First-principles data

## Sc<sub>5</sub>GeSe<sub>5</sub> in #12
phonons alone in r2SCAN, at 300 K results
electron λ<sub>mfp</sub> (300 K, r2SCAN): 12.1 nm

## ScCuAl<sub>4</sub> in #123
phonons alone in r2SCAN, at 300 K results
electron λ<sub>mfp</sub> (300 K, r2SCAN): 17.6 nm

## Hf2TaSi2 in P4/mbm
phonons alone in r2SCAN, at 300 K results
electron λ<sub>mfp</sub> (300 K, r2SCAN): 13.3 nm